Calculated properties

[r2SCAN+rVV10] Ba₃SrTe₄(1 0 0) surface (space group Pm-3m): surface ionization energy (IE) calculated with a semilocal XC functional = 4.54 eV, surface electron affinity at the semilocal level = 2.70 eV
[r2SCAN+rVV10] Cu2ZnSiTeSe3 (space group P1), (1-11) surface (remark: from the mean of two faces 0.8 eV apart; a learned potential puts a cut that couldn't be used 0.11 J/m² lower): surface ionization energy (IE) calculated with a semilocal XC functional = 5.67 eV, surface electron affinity at the semilocal level = 4.45 eV
[r2SCAN+rVV10] LiGaO2 (space group Pna21), (010) surface, atoms: as cut: surface ionization energy (IE) calculated with a semilocal XC functional = 6.61 eV, surface electron affinity at the semilocal level = 2.67 eV
[r2SCAN+rVV10] ZnPdF6 (space group R-3), (01-12) surface: surface ionization energy (IE) calculated with a semilocal XC functional = 9.67 eV, surface electron affinity at the semilocal level = 7.47 eV
[r²SCAN] LiBa₂Mg₂Al₅N₈(0 1 -1) surface (space group P-1): surface ionization energy (IE) calculated with a semilocal XC functional = 2.47 eV, surface electron affinity at the semilocal level = -0.36 eV